Computed values

At the DFT (r2SCAN) level, Zr3Si2AsSe3 (Pmmn) shows a cell volume (18 atoms) of 342.5 Å³.

According to DFT (r2SCAN), RhGaSb (F-43m) has a cell volume of 230.0 Å³ and a number of formula units Z of 4.

According to HSEsol, SrLa2Ta2N6 (I4/mmm) has a cell volume (Z = 2) of 329.8 Å³.

According to MACE-MPA-0 (machine-learned potential), Y3AlO (Pm-3m) has a cell volume of 107.8 Å³ and a number of formula units Z of 1.

At the PET-MAD-S 1.6 (machine-learned potential) level, LaPdGa2 (Cmcm) shows a cell volume of 342.0 Å³, a number of atoms in the cell of 16 and a volume per atom of 21.37 Å³.

At the r²SCAN+rVV10 level, RaPbSO6 (P312) shows a cell volume (Z = 1) of 135.7 Å³.

At the DFT (r2SCAN) level, HfNiPtIn (F-43m) shows a cell volume (16 atoms) of 265.4 Å³.

According to DFT (r2SCAN), GeSiS4 (I-4) has a cell volume of 279.5 Å³ and a number of formula units Z of 2.

According to DFT (r2SCAN), HfZrCo2Zn (Imm2) has a cell volume of 153.7 Å³, a number of atoms in the cell of 10 and a volume per atom of 15.37 Å³.

At the DFT (PBEsol) level, Sc5Si4 (Pnma) shows a cell volume of 662.4 Å³, a number of formula units Z of 4 and a volume per atom of 18.40 Å³.

At the vdW-DF3-opt2 level, TiIrRhPt (Pmmm) shows a cell volume of 57.43 Å³ and a number of formula units Z of 1.

At the r²SCAN+rVV10 level, EuSc2Te4 (P2/m) shows a cell volume of 225.0 Å³ and a number of formula units Z of 1.

According to DFT (r2SCAN), RbLa2Br4Cl (I4/mcm) has a cell volume of 1018 Å³, a number of atoms in the cell of 32 and a volume per atom of 31.82 Å³.

At the revPBE level, hcp Mo shows a cell volume (2 atoms) of 32.64 Å³.

At the DFT (r2SCAN) level, Y2Ti3B2 (P2/c) shows a cell volume (Z = 10) of 1300 Å³.

According to r²SCAN+rVV10, RbS (Immm) has a cell volume of 290.9 Å³, a number of atoms in the cell of 8 and a volume per atom of 36.36 Å³.

At the DFT (PBEsol) level, CaAg6Ge2 (P4/mmm) shows a cell volume (Z = 1) of 166.2 Å³.

According to DFT (r2SCAN), BaPbTi2O6 (Pmm2) has a cell volume of 128.8 Å³, a number of formula units Z of 1 and a volume per atom of 12.88 Å³.

At the DFT (r2SCAN) level, WC-type NbN shows a cell volume (Z = 1) of 21.72 Å³.

According to DFT (r2SCAN), Ca3AuSn3 (C2/m) has a cell volume of 772.5 Å³, a number of atoms in the cell of 28 and a volume per atom of 27.59 Å³.

According to PET-OMat-S (machine-learned potential), VNbS4 (Cmmm) has a cell volume of 231.8 Å³ and a number of atoms in the cell of 12.

According to PET-OMat-S (machine-learned potential), Gd4Fe3ReSi4 (I-42m) has a cell volume of 454.3 Å³ and a number of formula units Z of 2.

At the AM05 level, chalcopyrite MgSiP2 shows a cell volume of 332.4 Å³ and a number of formula units Z of 4.

According to DFT (LDA), HgZn3S2Te2 (R3m) has a cell volume (hexagonal axes) of 582.5 Å³ and a number of formula units Z of 3.